Q: What does r2SCAN meta-GGA give for TiNb$_4$Ir$_5$ [P4/mmm]?
A: The bulk modulus B is 269 GPa.

Task: estimate the r2SCAN meta-GGA result for IrAuIn$_4$ [P4/mmm].
Answer: bulk modulus B 96 GPa

Task: estimate the r2SCAN meta-GGA result for Cu$_{12}$ZrV$_4$Se$_{16}$ [I-43m].
Answer: bulk modulus B 38 GPa

Task: estimate the DFT (PBEsol) result for K$_2$H$_2$S [I4/mmm].
Answer: bulk modulus B 21 GPa

Task: estimate the r2SCAN+rVV10 result for GaZrBr7 [Pc].
Answer: bulk modulus B 10 GPa

Task: estimate the r2SCAN meta-GGA result for Al2O3 [C2/m].
Answer: bulk modulus B 117 GPa
In the lab, Al2O3 (phase not stated) shows a bulk modulus of 255 GPa.

Q: What does r2SCAN meta-GGA give for Ti$_4$AuGeC$_2$ [P-6m2]?
A: The bulk modulus B is 169 GPa.

Task: estimate the r2SCAN meta-GGA result for Mg$_2$Hf$_3$Ta$_2$N$_8$H$_2$ [R-3m].
Answer: bulk modulus B 122 GPa

Task: estimate the r2SCAN meta-GGA result for NaCu(SO4)F [C2/c].
Answer: bulk modulus B 56 GPa

Q: What does DFT (PBEsol) give for ZrRuAg$_2$ [P4/mmm]?
A: The bulk modulus B is 167 GPa.

Task: estimate the r2SCAN+rVV10 result for NH$_4$Br phase IV.
Answer: bulk modulus B 24 GPa
When NH4Br (solid, Pm-3m) is measured, the bulk modulus is 16.6 GPa.

Q: What does r2SCAN+U give for NaNi$_2$O$_4$ [P2$_1$/m]?
A: The bulk modulus B is 93 GPa.

Task: estimate the r2SCAN meta-GGA result for La$_2$O [P4/mmm].
Answer: bulk modulus B 74 GPa

Q: What does DFT (PBEsol) give for W$_2$IrNiCu$_2$Al$_2$ [P-4m2]?
A: The bulk modulus B is 224 GPa.

Task: estimate the r2SCAN meta-GGA result for Ta$_6$VMo [I4/mmm].
Answer: bulk modulus B 199 GPa

Task: estimate the r2SCAN meta-GGA result for Pt$_3$B [P6$_3$22].
Answer: bulk modulus B 249 GPa

Task: estimate the r2SCAN meta-GGA result for Co$_2$Pt$_2$Ni$_3$Al$_7$ [P4/mmm].
Answer: bulk modulus B 191 GPa

Q: What does r2SCAN meta-GGA give for Rh$_3$Bi$_2$Se$_2$ [C2/m]?
A: The bulk modulus B is 54 GPa.

Q: What does MACE-MPA-0 (machine-learned potential) give for NbPdGe [P-62m]?
A: The bulk modulus B is 182 GPa.

Q: What does DFT (PBEsol) give for Ti$_3$GaAl$_2$ [Cmmm]?
A: The bulk modulus B is 123 GPa.

Task: estimate the r2SCAN meta-GGA result for YSc2Hf3N6 [C2/m].
Answer: bulk modulus B 235 GPa

Q: What does r2SCAN meta-GGA give for TaVB2 [Pmc21]?
A: The bulk modulus B is 290 GPa.

Task: estimate the r2SCAN meta-GGA result for ZrMn$_2$BC [Cmcm].
Answer: bulk modulus B 191 GPa

Q: What does r2SCAN meta-GGA give for pyrochlore Tl$_2$Mn$_2$O$_7$?
A: The bulk modulus B is 203 GPa.